r2SCANh run on BaAl4S7 [Cm, #8] finished: cell volume (Z = 2) = 547.9 Å³
HSE06 run on ZnSe finished: unit cell volume (Z = 4) = 185.3 Å³
r2SCAN+rVV10 run on NbMoTe3I [C2/m, #12] finished: volume of the unit cell = 657.6 Å³, number of atoms in the cell = 24
r2SCAN+rVV10 run on CsRb2PdF5 [P4/mbm] finished: conventional cell volume = 353.0 Å³, number of atoms in the cell = 18